Computed values

## Si2Te (Cmcm), holes
r2SCAN + SOC results
remark: The undoped crystal's own electrons and holes change the coefficient by 10 μV/K or more up to 10²⁰ per cm³ at 300 K, up to 10²⁰ at 600 K and up to 10²⁰ at 900 K, and the second set's often at heavier doping and lower temperature too. Those values, of which some even have their sign reversed, hang on the overlap, and on giving electrons and holes the same relaxation time. r2SCAN can close a real gap. HSE06 gives these bands a gap of 0.05 eV
maximum PF/τ at 300 K: 3.8 ×10¹⁰ W/(m K² s)
maximum PF/τ at 600 K: 12 ×10¹⁰ W/(m K² s)
maximum PF/τ at 900 K: 21 ×10¹⁰ W/(m K² s)

## BaSrHf2O6 (I-42m), holes
HSE06 + SOC results
maximum PF/τ at 300 K: 31 ×10¹⁰ W/(m K² s)
maximum PF/τ at 600 K: 57 ×10¹⁰ W/(m K² s)
maximum PF/τ at 900 K: 69 ×10¹⁰ W/(m K² s)

## half-Heusler TaFeSb (F-43m), electrons
HSE06 + SOC results
maximum PF/τ at 300 K: 7.5 ×10¹⁰ W/(m K² s)
maximum PF/τ at 600 K: 21 ×10¹⁰ W/(m K² s)
maximum PF/τ at 900 K: 53 ×10¹⁰ W/(m K² s)

## HoBi2O4Cl (P4/mmm), holes
r2SCAN + SOC results
maximum PF/τ at 300 K: 13 ×10¹⁰ W/(m K² s)
maximum PF/τ at 600 K: 37 ×10¹⁰ W/(m K² s)
maximum PF/τ at 900 K: 54 ×10¹⁰ W/(m K² s)